Calculated properties

With r2SCAN, we obtain for MgGaF₅ [C222₁] (remark: signs depend on the cell's orientation) a second-order NLO tensor element d14 of -0.02 pm/V.
With r2SCAN, we obtain for WO3 [P-421m] (remark: signs depend on the cell's orientation) a second-order NLO tensor element d14 of -0.44 pm/V.
With r2SCAN, we obtain for orthorhombic AgInS₂ (remark: signs depend on the cell's orientation) a second-order NLO tensor element d33 of 14.7 pm/V, a second-order NLO tensor element d32 of -5.55 pm/V and a second-order NLO tensor element d31 of -5.36 pm/V.
With r2SCAN, we obtain for CaInAlF₆ [P312] (remark: signs depend on the cell's orientation) a second-order NLO tensor element d22 of 0.80 pm/V.
Calculations on Cs₃B₆H₁₂S₄Br [P6₃mc] with r2SCAN (remark: signs depend on the cell's orientation) yield a second-order NLO tensor element d33 of 0.49 pm/V and a second-order NLO tensor element d31 of 0.00 pm/V.
Calculations on Al₂SnO₄ [Ama2] with r2SCAN (remark: signs depend on the cell's orientation) yield a second-order NLO tensor element d33 of -2.76 pm/V, a second-order NLO tensor element d31 of -0.97 pm/V and a second-order NLO tensor element d32 of -0.57 pm/V.
With r2SCAN, we obtain for InAs₃O₉ [Cc] (remark: signs depend on the cell's orientation) a second-order NLO tensor element d32 of 2.04 pm/V, a second-order NLO tensor element d33 of -1.68 pm/V, a second-order NLO tensor element d11 of 0.97 pm/V, a second-order NLO tensor element d31 of -0.76 pm/V, a second-order NLO tensor element d13 of -0.45 pm/V and a second-order NLO tensor element d12 of -0.19 pm/V.
With r2SCAN, we obtain for Ba₂TiOF₆ [Cc] (remark: signs depend on the cell's orientation) a second-order NLO tensor element d33 of -5.51 pm/V, a second-order NLO tensor element d11 of 2.88 pm/V, a second-order NLO tensor element d13 of 2.66 pm/V, a second-order NLO tensor element d31 of -2.16 pm/V, a second-order NLO tensor element d32 of -1.03 pm/V and a second-order NLO tensor element d12 of 0.88 pm/V.